Computed values

[r²SCAN] Y3MgPd3 (Cmcm, orthorhombic): interband contribution to ε_2 at 3 eV = 7.2, interband contribution to ε_2 at 5 eV = 6.0
[r²SCAN] Cu2Au5Zn2 (C2/m): interband contribution to ε_2 at 3 eV = 7.0, interband contribution to ε_2 at 5 eV = 4.5
[r²SCAN] Ba2PtGa3 (Fmmm): interband contribution to ε_2 at 3 eV = 5.7, interband contribution to ε_2 at 5 eV = 5.2
[r²SCAN] Ti4Zn2O (Fd-3m): interband contribution to ε_2 at 3 eV = 15, interband contribution to ε_2 at 5 eV = 8.1